Formula & Symmetry & Method & Result \\
\hline
CrTiF5 & C2/c & r²SCAN & cell volume 386.4 Å³; number of formula units Z 4 \\
In2GaNAs2 & Imm2 & PET-OMAD-S (machine-learned potential) & cell volume 256.5 Å³; number of formula units Z 2 \\
PtIr$_{2}$Zr & P4/mmm & LDA & cell volume 60.38 Å³; number of formula units Z 1 \\
TlNa$_{2}$K$_{3}$F$_{6}$ & C2/m & r²SCAN & cell volume (Z = 2) 411.6 Å³ \\
AlCu$_{3}$S$_{4}$ & I$\bar{4}$2m & r²SCAN & cell volume (Z = 2) 286.4 Å³ \\
ThLa$_{4}$SbTe$_{4}$ & I4/m & r²SCAN+rVV10 & cell volume (20 atoms) 666.8 Å³; volume per atom 33.34 Å³ \\
LaO$_{3}$ & Cmcm & SevenNet-0 (machine-learned potential) & cell volume 212.6 Å³; number of formula units Z 4 \\
ZnTiN2 & Pna21 & r²SCAN+rVV10 & cell volume (16 atoms) 189.9 Å³; volume per atom 11.87 Å³ \\
Hf4Ru5In & R-3m & r²SCAN & cell volume (hexagonal axes, Z = 3) 500.7 Å³ \\
W$_{2}$HfN$_{3}$ & P$\bar{3}$m1 & r²SCAN & cell volume (12 atoms) 127.7 Å³ \\
AuSmS$_{2}$ & R$\bar{3}$m & r²SCAN & cell volume (hexagonal axes) 340.8 Å³; number of atoms in the cell 12 \\
Ge$_{7}$Sn & P$\bar{4}$3m & r²SCAN & cell volume 194.6 Å³; number of formula units Z 1 \\